Computed values

formula & space group & functional & result \\
\hline
orthorhombic AuGa₂Mg & Cmcm, #63 & r²SCAN & average net Bader charge per Mg atom 1.60 e; average net Bader charge per Au atom -1.73 e; average net Bader charge per Ga atom 0.06 e \\
rhombohedral Ca₁₂MgSr₆ & R-3, #148 & r²SCAN & average net Bader charge per Sr atom 0.77 e; average net Bader charge per Mg atom -3.22 e \\
rhombohedral Al₄Ni₂PtRu & R-3m, #166 & r²SCAN & average net Bader charge per Ni atom -1.01 e; average net Bader charge per Ru atom -3.03 e; average net Bader charge per Pt atom -3.05 e; average net Bader charge per Al atom 2.03 e \\
RhZnSn4 & I4/mcm & r²SCAN & average net Bader charge per Rh atom -0.83 e; average net Bader charge per Zn atom 0.20 e; average net Bader charge per Sn atom 0.16 e \\
monoclinic SSeZr & P2₁/m, #11 & r²SCAN+rVV10 & average net Bader charge per Zr atom 2.11 e; average net Bader charge per Se atom -1.01 e; average net Bader charge per S atom -1.10 e \\
C11H9N5OS & P-1 & r²SCAN+rVV10 & average net Bader charge per C atom 0.27 e; average net Bader charge per H atom 0.14 e; average net Bader charge per O atom -1.11 e; average net Bader charge per N atom -0.66 e; average net Bader charge per S atom 0.12 e \\
Ba2AlIr3O12 & R-3m & r²SCAN & average net Bader charge per Ba atom 1.69 e; average net Bader charge per Al atom 2.60 e; average net Bader charge per Ir atom 2.24 e; average net Bader charge per O atom -1.06 e \\
orthorhombic CaGePt₂ & Cmcm, #63 & r²SCAN & average net Bader charge per Ca atom 1.40 e; average net Bader charge per Pt atom -0.89 e; average net Bader charge per Ge atom 0.38 e \\
trigonal O₉RhSr₃Ti₂ & P-3m1, #164 & r²SCAN & average net Bader charge per Sr atom 1.64 e; average net Bader charge per Rh atom 1.67 e; average net Bader charge per Ti atom 2.31 e; average net Bader charge per O atom -1.24 e \\
monoclinic B₃O₈Rb₂Sb & P2₁/c, #14 & r²SCAN & average net Bader charge per Rb atom 0.89 e; average net Bader charge per Sb atom 3.16 e; average net Bader charge per B atom 2.43 e; average net Bader charge per O atom -1.53 e \\
Sc2ZrCu & P4/mmm & r²SCAN & average net Bader charge per Sc atom 1.27 e; average net Bader charge per Zr atom -0.90 e; average net Bader charge per Cu atom -1.64 e \\
hexagonal Al₉CaIr₂ & P6/mmm, #191 & r²SCAN & average net Bader charge per Ca atom 1.43 e; average net Bader charge per Ir atom -5.73 e; average net Bader charge per Al atom 1.12 e \\
monoclinic C₄H₁₇N₂O₁₂P₃Zn₂ & Pc, #7 & r²SCAN+rVV10 & average net Bader charge per N atom -1.13 e; average net Bader charge per H atom 0.30 e; average net Bader charge per Zn atom 1.40 e; average net Bader charge per C atom 0.21 e; average net Bader charge per P atom 3.88 e; average net Bader charge per O atom -1.51 e \\
B2 ScZn & Pm-3m, #221 & r²SCAN & average net Bader charge per Sc atom 1.45 e; average net Bader charge per Zn atom -1.45 e \\
chalcopyrite GeMgSb₂ & - & r²SCAN+rVV10 & average net Bader charge per Mg atom 1.53 e; average net Bader charge per Ge atom 0.03 e; average net Bader charge per Sb atom -0.78 e \\
CaLa3Rh2 & C2/m & r²SCAN & average net Bader charge per Ca atom 1.19 e; average net Bader charge per La atom 0.96 e; average net Bader charge per Rh atom -2.03 e \\
triclinic BaCuF₈Na₂ & P-1, #2 & r²SCAN & average net Bader charge per Na atom 0.91 e; average net Bader charge per Ba atom 1.76 e; average net Bader charge per Cu atom 1.72 e; average net Bader charge per F atom -0.66 e \\
tetragonal Al₅Cu₂Zr & I4/mmm, #139 & r²SCAN & average net Bader charge per Zr atom 0.80 e; average net Bader charge per Cu atom -1.72 e; average net Bader charge per Al atom 0.53 e \\
orthorhombic Ce₂Cl₅F₂ & Cmmm, #65 & r²SCAN+U & average net Bader charge per Ce atom 2.35 e; average net Bader charge per Cl atom -0.64 e; average net Bader charge per F atom -0.75 e \\
Au3In2Ga & C2/c & r²SCAN & average net Bader charge per Au atom -0.74 e; average net Bader charge per In atom 0.78 e; average net Bader charge per Ga atom 0.65 e \\
trigonal CrTe₆Ti₂ & P-3m1, #164 & r²SCAN+rVV10 & average net Bader charge per Cr atom 0.94 e; average net Bader charge per Ti atom 1.48 e; average net Bader charge per Te atom -0.65 e \\
LiSeF5 & Cc & r²SCAN & average net Bader charge per Li atom 0.92 e; average net Bader charge per Se atom 2.46 e; average net Bader charge per F atom -0.68 e \\
hexagonal Br₈NbRb₃ & P6₃mc, #186 & r²SCAN+rVV10 & average net Bader charge per Rb atom 0.86 e; average net Bader charge per Nb atom 2.17 e; average net Bader charge per Br atom -0.59 e \\
tetragonal La₂MgOY & P4/mmm, #123 & r²SCAN+rVV10 & average net Bader charge per La atom 0.68 e; average net Bader charge per Y atom 0.71 e; average net Bader charge per Mg atom -0.54 e; average net Bader charge per O atom -1.52 e \\
tetragonal B₂NiRu₂ & P4/mbm, #127 & r²SCAN & average net Bader charge per Ni atom 0.09 e; average net Bader charge per Ru atom 0.17 e; average net Bader charge per B atom -0.21 e \\
orthorhombic F₆KSrZn & Imma, #74 & r²SCAN & average net Bader charge per K atom 0.92 e; average net Bader charge per Sr atom 1.73 e; average net Bader charge per Zn atom 1.72 e; average net Bader charge per F atom -0.73 e \\
tetragonal CoLa₂SrY & P4/mmm, #123 & r²SCAN & average net Bader charge per Sr atom 0.89 e; average net Bader charge per La atom 0.46 e; average net Bader charge per Y atom 0.43 e; average net Bader charge per Co atom -2.19 e \\
SiH4Te & Amm2 & r²SCAN+rVV10 & average net Bader charge per Si atom 2.01 e; average net Bader charge per H atom -0.34 e; average net Bader charge per Te atom -0.66 e \\
mullite-type Bi₂Fe₄O₉ & - & r²SCAN+U & average net Bader charge per Bi atom 1.91 e; average net Bader charge per Fe atom 1.89 e; average net Bader charge per O atom -1.26 e \\
La4Mg7Sn6 & C2/m & r²SCAN & average net Bader charge per La atom 1.36 e; average net Bader charge per Mg atom 1.42 e; average net Bader charge per Sn atom -2.57 e \\
orthorhombic HfRu₆Ta₅ & Cmmm, #65 & r²SCAN & average net Bader charge per Hf atom 1.59 e; average net Bader charge per Ta atom 1.18 e; average net Bader charge per Ru atom -1.25 e \\
monoclinic CuFe₃O₁₆P₄ & Pm, #6 & r²SCAN+U & average net Bader charge per Cu atom 1.50 e; average net Bader charge per Fe atom 2.03 e; average net Bader charge per P atom 3.87 e; average net Bader charge per O atom -1.44 e \\